Computed values

## Ru3Co2RhAl6 in Cmmm
AM05 results
cell volume (Z = 2): 302.0 Å³
volume per atom: 12.58 Å³

## RuRhNi in I4mm
DFT-PBEsol results
cell volume: 75.00 Å³
number of atoms in the cell: 6

## CdNS3 in R-3
r²SCAN+D3(BJ) results
cell volume (hexagonal axes, 30 atoms): 546.1 Å³

## RbAg2AuS2 in C2/c
DFT-r2SCAN results
cell volume: 681.4 Å³
number of atoms in the cell: 24
volume per atom: 28.39 Å³

## Cd3Hg3Se2S4 in Cm
DFT-PBEsol results
cell volume (Z = 2): 627.2 Å³

## Y2O2Te in P-3m1
DFT-r2SCAN results
cell volume (Z = 1): 95.10 Å³

## Ti4C3N in Pm-3m
SevenNet-0 (machine-learned potential) results
cell volume: 80.04 Å³
number of formula units Z: 1

## MgIr2O6 in P42/mnm
DFT-r2SCAN results
cell volume: 191.4 Å³
number of formula units Z: 2